Simulation summary

| Crystal | Space group | Case | Theory | Result |
|---|---|---|---|---|
| Ge2N2O | Cmc21 | -1.5% uniaxial strain along [100] | DFT (r2SCAN) | energy relative to the unstrained cell 1.771 meV/atom; uniaxial stress, positive in tension -2.496 GPa |
| scheelite lutetium niobate | I4_1/a, tetragonal | +1% equibiaxial strain in (001), other strain components zero | DFT (PBEsol) | energy relative to the unstrained cell 2.922 meV/atom; mean in-plane stress, positive in tension 3.886 GPa |